First-principles data

| formula | symmetry | case | method | result |
|---|---|---|---|---|
| WSn2S2Se4 | P3m1 | at 3 GPa | mBEEF | density of states within about 0.2 eV of the Fermi energy 0.170 states/eV per atom |
| EuFeGe3 | I4mm | - | PBEsol+U | density of states within about 0.2 eV of the Fermi energy 0.754 states/eV per atom; near-E_F spin polarization 8.22 %; highest spin magnetic moment among all atomic sites 6.677 Bohr magnetons |